Simulation summary

| Crystal | Symmetry | Theory | Result |
|---|---|---|---|
| Cs2PuI4Br2 | C2/m | r²SCAN+rVV10 | unit cell volume 761.4 Å³; number of atoms in the cell 18 |
| Fe2Ba2OSe2F2 | I4/mmm | DFT (r2SCAN) | unit cell volume 343.7 Å³; number of atoms in the cell 18 |
| Ga5IrU | P4/mmm | SevenNet-l3i5 (machine-learned potential) | unit cell volume (Z = 1) 127.7 Å³ |
| ZrScI4 | Cm | r²SCAN+rVV10 | unit cell volume (12 atoms) 395.6 Å³ |
| GaNiPtPd | P4/nmm | DFT-PBEsol | unit cell volume (Z = 2) 107.1 Å³ |
| IrCo3Si4 | R3 | GFN1-xTB (tight binding) | unit cell volume (hexagonal axes) 296.8 Å³; number of formula units Z 3 |
| ZnMg14Sb | P-6m2 | DFT (r2SCAN) | unit cell volume (Z = 1) 350.9 Å³; volume per atom 21.93 Å³ |
| C2H10F7N2Ta | C2/c | r²SCAN+rVV10 | unit cell volume (88 atoms) 803.4 Å³ |
| alpha-Sn | Fd-3m | GFN1-xTB (tight binding) | unit cell volume (8 atoms) 275.5 Å³ |
| Zr6ZnGa5 | Immm | DFT (r2SCAN) | unit cell volume 446.2 Å³; number of atoms in the cell 24; volume per atom 18.59 Å³ |
| InAlO3 | R3c | PET-OMat-S (machine-learned potential) | unit cell volume (hexagonal axes) 316.3 Å³; number of atoms in the cell 30 |
| Ga2Au2Sn | P3m1 | MS0 | unit cell volume (5 atoms) 103.3 Å³ |